Calculated properties

compound, symmetry, functional, remark, result
triclinic Mn-Fe-Co compound Mn3Fe9Co, "P1, #1", r2SCAN, -, EFG Vzz (Co) 2.01 ×10²¹ V/m²; cobalt electric field gradient (EFG) asymmetry parameter 0.29; Co quadrupolar coupling constant CQ (absolute value) 20.4 MHz; highest Co NQR frequency 4.33 MHz
glassy Ge43Si19Te38, -, r2SCAN+rVV10, a learned potential made the glass; this method failed its lab check; its conductivities tend to be low, diffuson thermal conductivity (Allen-Feldman) at room temperature 0.175 W m-1 K-1; Dth at room temperature 0.129 mm²/s